Calculated properties

compound, symmetry, method, remark, result
Ba₂ReO₅(OH), "Cm, no. 8", r²SCAN, -, energy above the ground-state hull 0.0 meV per atom; cohesive energy of the solid 5.47 eV/atom; mass per unit volume 6.35 g cm⁻³; spin-orbit-corrected formation energy per atom -2.366 eV/atom
BaZnPF, P4/nmm, r²SCAN, -, energy above the ground-state hull 0.0 meV per atom; cohesive energy of the solid 4.05 eV/atom; mass per unit volume 5.15 g cm⁻³
C13H12N4O2, P-1, r2SCAN+rVV10, -, energy above the ground-state hull 224 meV per atom; cohesive energy of the solid 5.07 eV/atom; mass per unit volume 1.48 g cm⁻³
C₁₃H₁₃Cl₄N₂OSb, "P1̄, no. 2", r2SCAN+rVV10, -, energy above the ground-state hull 178 meV per atom; cohesive energy of the solid 4.72 eV/atom; mass per unit volume 1.98 g cm⁻³; spin-orbit-corrected formation energy per atom -0.279 eV/atom
AuS2Br, C2221, r2SCAN+rVV10, -, energy above the ground-state hull 23 meV per atom; cohesive energy of the solid 2.94 eV/atom; mass per unit volume 5.47 g cm⁻³; spin-orbit-corrected formation energy per atom -0.074 eV/atom
C8H8HoNO9, P-1, r2SCAN+rVV10, 4f levels left out, energy above the ground-state hull 131 meV per atom; mass per unit volume 2.73 g cm⁻³
K3LaSi2O7, P63/mmc, r²SCAN, -, energy above the ground-state hull 4 meV per atom; cohesive energy of the solid 5.63 eV/atom; mass per unit volume 3.18 g cm⁻³
Ca₂Ti₆O₁₁N₂, "Cm, no. 8", r²SCAN, -, energy above the ground-state hull 88 meV per atom; cohesive energy of the solid 6.51 eV/atom; mass per unit volume 3.68 g cm⁻³
KTlCo₂Cl₆, "C2/c, no. 15", r2SCAN+U+rVV10, -, energy above the ground-state hull 65 meV per atom; mass per unit volume 3.36 g cm⁻³; spin-orbit-corrected formation energy per atom -1.252 eV/atom
Na₂SrThCl₈, "P2/m, no. 10", r2SCAN+rVV10, -, energy above the ground-state hull 80 meV per atom; cohesive energy of the solid 4.20 eV/atom; mass per unit volume 3.06 g cm⁻³; spin-orbit-corrected formation energy per atom -2.448 eV/atom
ZnSnGe2O6, C2/c, r²SCAN, -, energy above the ground-state hull 106 meV per atom; cohesive energy of the solid 4.57 eV/atom; mass per unit volume 4.82 g cm⁻³; spin-orbit-corrected formation energy per atom -1.610 eV/atom
AgSeCl₄, "C2/c, no. 15", r2SCAN+rVV10, -, energy above the ground-state hull 83 meV per atom; cohesive energy of the solid 2.32 eV/atom; mass per unit volume 3.63 g cm⁻³
Ca4Te3I2, C2/m, r2SCAN+rVV10, -, energy above the ground-state hull 44 meV per atom; cohesive energy of the solid 4.00 eV/atom; mass per unit volume 4.15 g cm⁻³; spin-orbit-corrected formation energy per atom -1.844 eV/atom
Na₂CeUSe₄, "P2/m, no. 10", r2SCAN+rVV10, -, energy above the ground-state hull 3 meV per atom; cohesive energy of the solid 4.68 eV/atom; mass per unit volume 5.67 g cm⁻³; spin-orbit-corrected formation energy per atom -1.736 eV/atom
Cs₃WS₄, "Pnma, no. 62", r2SCAN+rVV10, -, energy above the ground-state hull 0.0 meV per atom; cohesive energy of the solid 4.10 eV/atom; mass per unit volume 4.27 g cm⁻³; spin-orbit-corrected formation energy per atom -1.217 eV/atom
CsAgNiF₅, "Imma, no. 74", r2SCAN+U, -, energy above the ground-state hull 34 meV per atom; mass per unit volume 4.89 g cm⁻³